{"formula": "AlFe4Hf5", "sg": "#123", "xc": "HSE06", "remark": "another spin order may be lower", "net magnetic moment [μB per formula unit]": 1.39}
{"formula": "Ni3MnP4O16", "sg": "#6", "xc": "r2SCAN+U", "net magnetic moment [μB per formula unit]": 7.00}
{"formula": "Sn4Pt", "sg": "#68", "xc": "r2SCAN+rVV10", "net magnetic moment [μB per formula unit]": 0.00}
{"formula": "SnRuTc2Zr4Ba", "sg": "#129", "xc": "r²SCAN", "net magnetic moment [μB per formula unit]": 0.00}
{"formula": "Sn4AuCs3", "sg": "#59", "xc": "r²SCAN", "net magnetic moment [μB per formula unit]": 0.00}
{"formula": "FeNi", "sg": "#221", "xc": "WC", "net magnetic moment [μB per formula unit]": 3.49}
{"formula": "Fe2Co2Ni3Au5", "sg": "Cm", "xc": "BEEF-vdW", "remark": "another spin order may be lower", "net magnetic moment [μB per formula unit]": 10.72}
{"formula": "Ta2Se3S", "sg": "#187", "xc": "r2SCAN+rVV10", "net magnetic moment [μB per formula unit]": 1.52}
{"formula": "LuLa5Si12N22", "sg": "#104", "xc": "HSE06", "net magnetic moment [μB per formula unit]": 0.00}
{"formula": "NiAs-type SnCu", "sg": "#194", "xc": "r2SCAN+rVV10", "net magnetic moment [μB per formula unit]": 0.00}
{"formula": "Al3TiZr4", "sg": "#69", "xc": "LAK", "remark": "another spin order may be lower", "net magnetic moment [μB per formula unit]": 1.21}
{"formula": "Hg3Li5", "sg": "#193", "xc": "r2SCAN+rVV10", "net magnetic moment [μB per formula unit]": 0.00}
{"formula": "TcNiIr", "sg": "Cmcm", "xc": "r²SCAN", "net magnetic moment [μB per formula unit]": 0.00}
{"formula": "Mn2PdNiLa2Ge4", "sg": "#21", "xc": "LDA", "remark": "another spin order may be lower", "net magnetic moment [μB per formula unit]": 6.40}
{"formula": "AlCoMn2", "sg": "#216", "xc": "r²SCAN", "net magnetic moment [μB per formula unit]": 1.98}
{"formula": "AlAuLu", "sg": "#189", "xc": "PBEsol", "net magnetic moment [μB per formula unit]": 0.00}